NbSbO5 (C2), temperature: 300
functional: HSE06
lattice thermal conductivity in its best direction at 300 K by the Boltzmann equation in HSE06: 14.51 W/(m K)
mean lattice thermal conductivity with one isotope of each element at 300 K by the Boltzmann equation in HSE06: 11.60 W/(m K)
share of the heat-carrying phonons' scattering that is by four-phonon collisions at 300 K by the Boltzmann equation in HSE06: 3.0 %
free path beyond which half of the heat is carried at 300 K by the Boltzmann equation in HSE06: 69.1 nm
lattice thermal conductivity along a at 300 K by the Boltzmann equation in HSE06: 9.02 W/(m K)
lattice thermal conductivity along b at 300 K by the Boltzmann equation in HSE06: 11.68 W/(m K)